Cs1 Pt1 Sn2 (Cmcm) by r2SCAN meta-GGA -> electrons per atom (filled shells, Cs 5p) 5.9, band centre from the Fermi level (filled shells, Cs 5p) -9.68 eV, electrons per atom (filled shells, Pt 5d) 9.1, band centre from the Fermi level (filled shells, Pt 5d) -3.21 eV, electrons per atom (filled shells, Sn 5s) 1.6, band centre from the Fermi level (filled shells, Sn 5s) -6.90 eV